Calculated properties

monoclinic AgInSe₂O₈ (C2/m) | r²SCAN | cell volume (Z = 2): 350.4 Å³ | volume per atom: 14.60 Å³
KMg2AsS (I-4m2) | PET-MAD-S 1.6 (machine-learned potential) | cell volume V (Z = 2): 292.5 Å³
cubic Zr₆CuSn (Pm-3) | WC | volume of the conventional unit cell (Z = 1): 163.5 Å³
cubic BaSrSnZrO₆ (F-43m) | MACE-MPA-0 (machine-learned potential) | unit cell volume: 585.4 Å³ | number of formula units Z: 4 | volume per atom: 14.64 Å³
LiFeScS3 (P6322) | r²SCAN | unit cell volume (12 atoms): 204.2 Å³
trigonal Rh₂Ag (P-3m1) | BLYP | volume of the unit cell (Z = 1): 48.37 Å³
orthorhombic TiCoB₃ (Imma) | r²SCAN | cell volume (Z = 8): 326.8 Å³
Ti2Ru3Bi2 (R3m) | r²SCAN | volume of the unit cell (hexagonal axes, 21 atoms): 373.5 Å³ | volume per atom: 17.79 Å³